{"compound": "Au₂VZr₅", "space_group": "P4̄m2", "method": "WC", "remark": "not the ground state; doubtful: it includes the strain energy of another functional's geometry", "energy of mixing from V3Au and Zr3Au in the Pm-3n structure [meV/atom]": 45.12}